First-principles data

compound; symmetry; functional; constant-volume specific heat capacity at 298 K [J g⁻¹ K⁻¹]
ScInO3; P63/mmc; r²SCAN; 0.468
CsYZnSe3; Cmcm; r²SCAN+rVV10; 0.275
Li2Si2O5; Ccc2; r²SCAN; 0.939
Cu2MgF6; Pnnm; r²SCAN; 0.709
MgCd2O3; Cc; r²SCAN; 0.407
SrGa4S7; Pmn21; r²SCAN; 0.453
K2Mg(H2P2O7)2·2H2O; P-1; r²SCAN; 0.862
Cu2MgGeTe4; I-42m; r²SCAN+rVV10; 0.260
Cu2OCl2; Fddd; r²SCAN; 0.509
MgCdPu2O8; Cmmm; r²SCAN; 0.321
PdSe2O5; C2/c; r²SCAN+rVV10; 0.436
Fe(SeO3)F; P21/c; r²SCAN+U; 0.570
BiCuOS; P4/nmm; r²SCAN; 0.284
RbMoO(PO4)Cl; P4/nmm; r²SCAN+U; 0.499
MgNiMn3O8; R-3m; r²SCAN+U; 0.607
LiLa(CO3)2; C2/c; r²SCAN; 0.580
Zn2TeSe; P3m1; r²SCAN+rVV10; 0.283
TmAgTe2; P-3m1; r²SCAN+rVV10; 0.184
Ge2TeS; P21/m; r²SCAN; 0.314
Mg2Al3TiS8; R-3m; r²SCAN; 0.700
BaTiTeO6; P312; r²SCAN; 0.409
Gd3CuGeS7; P63; r²SCAN; 0.327
CaSn2O5; Cmcm; r²SCAN; 0.429
RbPdAlF6; Pnma; r²SCAN; 0.560
Y(SeO3)F; P21/c; r²SCAN; 0.500
SrSc4Si5O17; P21/m; r²SCAN; 0.660
V2O5; Pnma; r²SCAN+rVV10; 0.676
Cu2HgSiTe3S; Cm; r²SCAN+rVV10; 0.243
MgCoF6; R-3; r²SCAN+U; 0.792
GaPSe3S; P1; r²SCAN+rVV10; 0.364
Tl2MnF5·H2O; Cmcm; r²SCAN+U+rVV10; 0.367
garnet-type Na3Li3Cr2F12; -; r²SCAN+U; 0.962